DFT results

## TaTiNb4Si4 in P4/m, tetragonal
HSE06 results
energy of formation: -0.8 eV per atom

## CaIr2In5 in Immm, orthorhombic
r2SCAN results
energy of formation: -0.3 eV per atom